r²SCAN run on tetragonal Nb3 S2 [No. 139] finished: r2SCAN electron-phonon resistivity at 300 K in the lowest-resistivity direction, including any SOC correction = 22.59 uOhm cm
r²SCAN run on monoclinic P2 Pd5 [No. 15] finished: r2SCAN electron-phonon resistivity at 300 K in the lowest-resistivity direction, including any SOC correction = 69.32 uOhm cm
r²SCAN run on orthorhombic Ge4 Ni4 Sc3 [No. 71] finished: r2SCAN electron-phonon resistivity at 300 K in the lowest-resistivity direction, including any SOC correction = 28.83 uOhm cm
r²SCAN run on orthorhombic La1 Mg4 Pd1 [No. 63], spin-orbit: if heavy finished: r2SCAN electron-phonon resistivity at 300 K in the lowest-resistivity direction, including any SOC correction = 27.83 uOhm cm, maximum-to-minimum directional resistivity ratio from r2SCAN with any spin-orbit coupling correction = 2.10, phonon-limited resistivity at 77 K from the Ziman formula (r2SCAN, including any spin-orbit correction) = 8.12 uOhm cm, d ln ρe-ph/dT at T = 300 K (r2SCAN, SOC-corrected where applicable) = 0.350 % per K, τ_Drude (300 K, r2SCAN, SOC-corrected where applicable) = 8.1 fs, r2SCAN plasma energy including any spin-orbit correction = 3.81 eV